AuSn [Pnma, no. 62] | PBEsol with spin–orbit coupling | ρ (I ∥ a) at room temperature: 19 micro-ohm cm | ρb(300 K): 19 micro-ohm cm | ρc(300 K): 16 micro-ohm cm; vs experiment: AuSn (P63/mmc): resistivity = 11.1 μΩ cm (298 K); AuSn (nickel arsenide structure, P63/mmc): resistivity = 10 μΩ cm (298 K, approximate)